Computed values

According to r2SCAN with HSE06 band edges, a vacant aluminum site in Al2Sr3P4 (C2/c) (remark: further charges may be stable) has a transition level above valence band (+3/+1) of 0.42 eV, a transition level below conduction band (+3/+1) of 1.55 eV, a transition level above valence band (+1/-3) of 0.92 eV and a transition level below conduction band (+1/-3) of 1.06 eV.

According to HSE06, zinc on the sulfur site in 8H-ZnS (Wyckoff position 2b at (1/3, 2/3, 0.22)) has a transition level above valence band (+2/+1) of 1.80 eV, a transition level below conduction band (+2/+1) of 1.59 eV, a transition level above valence band (+1/0) of 2.00 eV, a transition level below conduction band (+1/0) of 1.39 eV, a transition level above valence band (0/-1) of 2.96 eV and a transition level below conduction band (0/-1) of 0.43 eV.

At the r2SCAN with HSE06 band edges level, a strontium-for-silver substitution in wurtz-stannite CdAg2GeS4 (remark: further charges may be stable) shows a transition level above valence band (+1/0) of 1.73 eV and a transition level below conduction band (+1/0) of 0.03 eV.

According to r2SCAN with HSE06 band edges, a vacant tin site in SnPtCa2O6 (P2_1/c) has a transition level above valence band (-3/-4) of 1.75 eV and a transition level below conduction band (-3/-4) of 1.00 eV.

According to HSE06, a zirconium-for-bismuth substitution in Bi4AgF13 (I-4) has a transition level above valence band (+1/-1) of 4.28 eV and a transition level below conduction band (+1/-1) of 1.38 eV.

At the HSE06 level, a vacant sulfur site in AlCuSeS (I2_12_12_1) shows a transition level above valence band (+2/0) of 0.53 eV, a transition level below conduction band (+2/0) of 2.09 eV, a transition level above valence band (0/-1) of 1.84 eV, a transition level below conduction band (0/-1) of 0.79 eV, a transition level above valence band (-1/-2) of 2.38 eV and a transition level below conduction band (-1/-2) of 0.24 eV.

At the HSE06 level, a tellurium-for-bismuth substitution in Bi2Mg2Ca (P-3m1) (remark: further charges may be stable) shows a transition level above valence band (+1/0) of 1.12 eV and a transition level below conduction band (+1/0) of 0.00 eV.

According to r2SCAN with HSE06 band edges, oxygen in an interstitial position in 4H-SiC (P6_3mc) (remark: further charges may be stable) has a transition level above valence band (0/-2) of 2.48 eV and a transition level below conduction band (0/-2) of 0.66 eV.

According to HSE06, a hydrogen–vacancy defect pair (H_i–Va_Y) in cubic Y2O3 (remark: the host may rearrange around v_Y–H_i(+2); the host may rearrange around v_Y–H_i(+1)) has a transition level above valence band (+2/+1) of 0.68 eV and a transition level below conduction band (+2/+1) of 4.98 eV.

At the HSE06 level, an indium-for-hafnium substitution in a-Hf33.33O66.67 (mean of the individual site values) (remark: this method failed its lab check; a learned potential made the glass) shows a transition level above valence band (-1/-3) of 4.40 eV and a transition level below conduction band (-1/-3) of 1.22 eV.

According to r2SCAN+rVV10 with HSE06 band edges, an iron-for-zinc substitution in Zn5Te4S (Imm2) (Wyckoff position 2a (0, 0, 0)) has a transition level above valence band (+1/0) of 0.04 eV, a transition level below conduction band (+1/0) of 1.93 eV, a transition level above valence band (0/-1) of 1.52 eV and a transition level below conduction band (0/-1) of 0.45 eV.

According to HSE06, hydrogen in an interstitial position in Mg2GeS4 (Pnma) (remark: further charges may be stable) has a transition level above valence band (+1/-1) of 2.31 eV and a transition level below conduction band (+1/-1) of 1.18 eV.